1. CuPt-ordered In0.5Ga0.5P: PET-MAD-S 1.6 (machine-learned potential) unit cell volume (hexagonal axes) 275.5 Å³, number of atoms in the cell 12